DFT results

Formula  Symmetry  System  Functional  Remark  Result
NSe2  P1  -  r²SCAN+rVV10 and r²SCAN  signs depend on the cell's orientation  e31 -0.01 C/m2; e32 0.01 C/m2; e33 -0.01 C/m2; e34 -0.02 C/m2; e35 0.00 C/m2; e36 0.00 C/m2
ScW2C3  P-6m2  -  r²SCAN with the coupling to phonons  -  γ (r2SCAN) 9.16 mJ/(mol K²)
Mg5AuIn  P4/mmm  -  DFT-r2SCAN  -  average Bader charge of Mg 1.43 e; average Bader charge of Au -3.93 e; average Bader charge of In -3.20 e
Nb3MoAs6  Cm  -  DFT-HSE06  -  calculated energy gap 0.00 eV
HfZrO4  P21/c  -  DFT-r2SCAN  -  energy spacing of the two uppermost valence bands 0.47 eV
Sb2STe2  Pm  free-standing 2D crystal, 2 layers thick  MACE-MPA-0+D3(BJ) (machine-learned potential)  -  cleavage energy 0.44 J/m²
Rh3Cu  I4/mmm  -  DFT-r2SCAN  -  shear modulus μ 112 GPa; E 291 GPa; lateral contraction ratio ν 0.31; ρ 11.7 g/cm³; bulk modulus of elasticity 249 GPa; universal anisotropy factor AU 0.50
Cd2Sc3InO8  R-3m  under biaxial strain of -3.6% in the (0001) plane  DFT-r2SCAN  -  lowest Γ-point phonon frequency excluding acoustic modes (imaginary reported as negative) 90.74 cm-1; ⟨ε∞⟩ 4.210; polarization-averaged long-wavelength refractive index 2.052; Δn (ne − no) 0.071
cubic LaPd3(110) on tetragonal BaTe2(101)  -  -  r²SCAN+rVV10  -  closest atomic contact across the interface 2.62 Å; interface dipole Δ -0.110 eV
Na5Ca2Al(PO4)4  Cc  -  r²SCAN shifted to the HSE06 gap  -  RI (long-wavelength limit) 1.56; high-frequency dielectric constant 2.43; n(589 nm) 1.57; birefringence in the long-wavelength limit 0.005; optical anisotropy Δn (589 nm) 0.005; νd 77
Bi2MnTiO6  R3  -  r²SCAN+U  -  electron DOS effective mass 2.2 mₑ; effective density of states in the conduction band at 300 K 8.3e+19 per cm³; energy difference from the first conduction band to the next with the same spin 0.03 eV; mh 3.3 mₑ; hole DOS effective mass 4.5 mₑ; 300 K effective density of valence-band states NV 2.4e+20 per cm³
Ca3Ni4Al7  C2/m  -  DFT-r2SCAN  -  reflectance at a wavelength of 450 nm 57 %; reflectance at a wavelength of 550 nm 61 %; reflectance at a wavelength of 633 nm 62 %; reflectance at a wavelength of 650 nm 62 %
Ca3Hf2ZrAs6  C2/m  -  DFT-r2SCAN  -  average atomic basin volume of calcium from Bader analysis 13.6 Å^3; average atomic basin volume of hafnium from Bader analysis 14.3 Å^3; average atomic basin volume of zirconium from Bader analysis 14.4 Å^3; average atomic basin volume of arsenic from Bader analysis 31.7 Å^3
SnBi2Sb  R-3m  -  r²SCAN+rVV10  -  DOS at EF with SOC 0.56 per eV per atom
Ti5Pt  Cmmm  -  MACE-MPA-0 (machine-learned potential)  without LO-TO splitting  top zone-centre optical mode 203 cm-1
Cs2La2ZnCdS6  Amm2  -  PET-OMat-S+D3(BJ) (machine-learned potential)  without LO-TO splitting  top zone-centre optical mode 304 cm-1
Tl3BiPu2Te6  C2/m  -  r²SCAN+rVV10  -  NN Pu–Te separation 3.14 Å; NN Bi–Te separation 3.15 Å; NN Tl–Te separation 3.41 Å
InSnBr3  R-3  -  r²SCAN+rVV10  -  energy spacing of the two uppermost valence bands 0.62 eV
H-type La2Si2O7  -  600 K  DFT-r2SCAN  -  phononic part of the thermal conductivity for heat flow along the crystallographic a axis 1.6 W m⁻¹ K⁻¹; κ_lat (b axis) 1.4 W m⁻¹ K⁻¹; κ_lat (c axis) 1.5 W m⁻¹ K⁻¹
2H-AlN  -  Ni replacing Al, at the chemical potential limit most favorable to the defect  r²SCAN with HSE06 band edges  -  formation energy for EF in the middle of the band gap 2.73 eV
full-Heusler DyPd2Pb  -  -  HISS  -  density of states N(E) averaged over approximately EF ± 0.2 eV 1.827 states/eV per atom; spin polarization near the Fermi level -79.07 %; maximum spin magnetic moment on a single atom 5.005 μB
BaSr3Sb2O  I4mm  -  r²SCAN and r²SCAN+rVV10  -  highest infrared-active longitudinal optical mode frequency 320 cm-1
GdCoSi3  I4mm  (100) surface, ending in GdCoSi3 over GdCoSi3  DFT-r2SCAN  -  mean tensile surface stress (τ11 + τ22)/2 2.2 N/m
In3Al4P2As5  Cm  -  DFT-PBEsol  -  volume 24.2 Å³ per atom
ScIrCo4  F-43m  -  DFT-HSE06  -  calculated energy gap 0.00 eV
YNiB4  I4/mmm  -  DFT-r2SCAN  -  SC transition temperature (mu star = 0.10) 0.00 K; SC transition temperature (mu star = 0.16) 0.00 K
AlPSe4  C2/c  -  r²SCAN+SOC  -  Eg (r2SCAN+SOC) 1.67 eV
C19H15ClN4O  Cc  -  r²SCAN+rVV10  -  formation energy -0.06 eV atom⁻¹
Sc2MgPd4Ga  P4/mmm  -  DFT-r2SCAN  -  Im ε_inter at ħω = 0.5 eV 56; Im ε_inter at ħω = 0.75 eV 37; Im ε_inter at ħω = 1 eV 25; Im ε_inter at ħω = 1.25 eV 12; Im ε_inter at ħω = 1.5 eV 6.5; Im ε_inter at ħω = 2 eV 6.6
Na4FeO3  Cc  -  r²SCAN+U  -  bulk modulus K 51 GPa
cubic BaS(100) on cubic ScN(100)  -  -  r²SCAN+rVV10  -  ideal work of separation 0.560 J/m²; closest atomic contact across the interface 2.91 Å; interface dipole Δ -0.782 eV
K3TaTeSe3  R3m  -  r²SCAN+rVV10  -  formation energy -1.22 eV atom⁻¹